DFT results

BaMnPtO$_6$ (P312, No. 149), at a temperature of 300 K by r²SCAN -> lattice thermal conductivity (a) 7.5 W/(m K), lattice thermal conductivity (b) 7.5 W/(m K), lattice thermal conductivity (c) 3.2 W/(m K)
amorphous zirconium-nickel-aluminum alloy (67 at.% Zr, 26 at.% Ni and 7 at.% Al) by r²SCAN (remark: a learned potential made the glass; not converged) -> thermopower at 300 K 2.6 μV/K